γ-InSe in R3m, #160 / r2SCAN+rVV10 / compressive thermal stress along a per unit temperature rise in a fixed cell at room temperature: 0.96 MPa/K / compressive thermal stress along b per unit temperature rise in a fixed cell at room temperature: 0.96 MPa/K / temperature derivative of thermal pressure in the c direction at room temperature: 0.63 MPa/K
(100) MgHg2Te3 surface in Cmc2_1, #36, thickness t = 6.9 Å / HSE06 hybrid DFT / E_vac − E_CBM: 3.57 eV
Ca2Ti3O8 in C2/m, #12, chlorine replacing oxygen (ClO), 4i site at (0.4, 0, 0.55), under the growth conditions most favorable for the defect / r2SCAN with HSE06 band edges (remark: further charges may be stable) / formation energy at the VBM for charge state +1: -2.68 eV
CrPt8 in I4/mmm, #139 / r2SCAN meta-GGA / elastic constant C11: 358 GPa / elastic constant C12: 197 GPa / elastic constant C13: 220 GPa / elastic constant C33: 333 GPa / elastic constant C44: 87.1 GPa / elastic constant C66: 61.3 GPa
Al2Si2O7 in C2/c, #15 / HSE06 hybrid DFT / calculated E_g (direct): 7.19 eV
Sn4ZnSe2Te3 in R3m / r2SCAN meta-GGA / ρ: 5.953 g/cm³ / average nearest-neighbour interatomic distance: 2.868 Å / lattice parameter a: 4.316 Å / c-axis length: 56.08 Å / average of the 6 shortest interatomic distances from the Zn site: 3.015 Å
NaSn3P3 in Pmc2_1, #26 / r2SCAN meta-GGA / magnetic moment: 0.00 μ_B/atom
NiMn2SnO6 in P1, #1 / r2SCAN+U / elastic constant C24: 6.5 GPa / elastic constant C25: 1.9 GPa / elastic constant C26: -3.9 GPa / elastic constant C34: 19.0 GPa / elastic constant C35: 3.4 GPa / elastic constant C36: -0.2 GPa